First-principles data

formula; symmetry; case; experiment; functional; remark; result
magnesium mercury selenide Mg3HgSe4; P-43m; Li replacing Hg; -; r²SCAN+rVV10 with HSE06 band edges; further charges may be stable; "(-1/0) level relative to the valence band maximum 0.63 eV; (-1/0) level's depth below the conduction band minimum 1.70 eV"
Ge5C; Fmmm; -; -; GFN1-xTB (tight binding); -; density of states N(E) averaged over approximately EF ± 0.4 eV 0.262 states/eV per atom
TaRbCs2Po4; I-42m; -; -; r²SCAN shifted to the HSE06 gap + spin-orbit coupling; -; "computed energy difference ΔE (absorption onset minus band gap) 0.03 eV; direct-transition absorption onset at α = 10 × 10⁴ cm⁻¹ 2.07 eV; direct contribution to the absorption coefficient at 589 nm 11 per μm; ideal PCE at 0.5 μm absorber thickness (direct transitions only) 32.2 %"
Ba4SbTe2Br; I4/mmm; -; -; r²SCAN+D3(BJ); without LO-TO splitting; maximum zone-center phonon frequency (no LO-TO splitting) 117 cm⁻¹
CsRb(O2)2; C2/m; -; -; r²SCAN; -; "DOS effective mass md* of the conduction band 2.0 m_0; conduction-band effective DOS at 300 K 7.2e+19 cm⁻³; energy separation to the next conduction band of the same spin 0.21 eV; energy separation to the opposite-spin conduction band minimum 3.63 eV; effective mass of a hole (m*h) 4.7 m_0; valence band DOS mass 3.5 m_0"
roterbärite (PdCuBiSe3); -; Se self-interstitial, growth conditions most conducive to defect formation; -; r²SCAN with HSE06 band edges; -; formation energy with the Fermi level at midgap 1.89 eV
sodium barium niobium oxide NaBa2Nb5O15; P4bm; -; NaBa2Nb5O15 (Cmm2): band gap = 3.47 eV (single crystal, indirect, undoped polydomain crystal, grown from Na-poor composition, optical absorption); HSE; -; computed band-gap energy 4.1 eV
amorphous Ge11Sb11Se66Te12; -; -; -; r²SCAN+rVV10; a learned potential made the glass; "mass density 4.750 g/cm3; Young's modulus (Y) 17.1 GPa; average CN 2.40; average distance between bonded atoms 2.503 Å; energy of formation from the elements -0.0823 eV atom⁻¹"
Rb3AsCl6; P21/c; -; -; r²SCAN+rVV10; -; "DOS effective mass md* of the conduction band 2.7 m_0; conduction-band effective DOS at 300 K 1.1e+20 cm⁻³; energy offset of the second conduction band from the first 0.00 eV; effective mass of a hole (m*h) 4.0 m_0; valence band DOS mass 4.9 m_0; NV (300 K) 2.7e+20 cm⁻³"
La2ScAg3 intermetallic; P4/mmm; -; -; r²SCAN; -; "electric field gradient (EFG) Vzz at lanthanum nuclei -9.19 ×10²¹ V/m²; La quadrupolar asymmetry parameter ηQ 0.00; magnitude of the La quadrupole coupling constant 45.8 MHz; highest La NQR frequency 9.81 MHz; electric field gradient (EFG) Vzz at scandium nuclei 1.76 ×10²¹ V/m²; Sc quadrupolar asymmetry parameter ηQ 0.00"
NaGaGeO4; I-4; -; -; r²SCAN; -; "a 5.099 Å; lattice parameter c 7.661 Å"
Nb2IrCo intermetallic; R-3m; -; -; GGA-PBEsol; -; volume per atom 15 Å^3/atom
Cu2OF2; Ibam; -; -; r²SCAN+U; -; formation enthalpy -1.2 eV atom⁻¹
HfNb2Pd9 intermetallic; I4/mmm; -; -; r²SCAN; -; g(EF) 0.36 per eV per atom
GdB2C2; P4/mbm; -; -; r²SCAN; -; centroid of the occupied C 2p PDOS (EF = 0) -5.42 eV
Sr3P6O6N8; P-3; migration of the Sr vacancy, ion charge: 2, path: the easiest; -; HSE06 on a learned potential's paths; -; migration energy ΔEm 2.22 eV
B3 BeSe; -; -; -; HSE; -; formation enthalpy -0.9 eV atom⁻¹
B6As; R-3m; (01-12) surface, ending in 3 B over As, from the bulk band edges; -; r²SCAN; -; conduction band minimum below the vacuum level 3.4 eV
gallium phosphide GaP; P42/mnm; -; GaP (zincblende, F-43m): zone-centre LO phonon = 402 cm⁻¹ (298 K); r²SCAN; -; frequency of the highest polar LO mode 414 cm⁻¹
KSi2P3; C2/c; Al on Si's site, site 8f at 0.25 0.19 0.75; -; r²SCAN with HSE06 band edges; -; "no. of unpaired e⁻ (charge 0) 1; no. of unpaired e⁻ (charge -1) 0.00"
rubidium barium vanadium fluoride RbBa2V2F11; I4/mmm; -; -; r²SCAN+U; -; "magnitude of the Ba quadrupole coupling constant 13.7 MHz; highest Ba NQR frequency 6.87 MHz; electric field gradient (EFG) Vzz at vanadium nuclei -10.1 ×10²¹ V/m²; V quadrupolar asymmetry parameter ηQ 0.00; magnitude of the V quadrupole coupling constant 12.7 MHz; highest V NQR frequency 2.71 MHz"
Sr8N4S (311); F-43m; outermost layer half a layer of Sr, subsurface N, 2 Sr, Sr and Sr and, on the other side, outermost layer half a layer of Sr, subsurface Sr and Sr; -; r²SCAN+rVV10; -; "γ_avg 0.61 J/m2; average tensile surface stress (τ11 + τ22)/2 1.0 N/m"
Im-3m Ta(110) on Pnma Sb2Se3(100); -; -; -; r²SCAN+rVV10; -; "minimum interfacial distance 2.50 Å; interface dipole (ID) 0.15 eV"
3R-TaS2; -; -; -; rVV10; -; "density of states N(E) averaged over approximately EF ± 0.2 eV 0.819 states/eV per atom; Fermi velocity averaged over the Fermi surface 2.466 10⁵ m/s"